First-principles data

Fe2Ge3 (P-4c2) by vdW-DF-cx → volume of the unit cell 266.0 Å³, number of formula units Z 4, volume per atom 13.30 Å³
Al3SeS (P2/m) by LDA → volume of the unit cell 189.4 Å³, number of formula units Z 2, volume per atom 18.94 Å³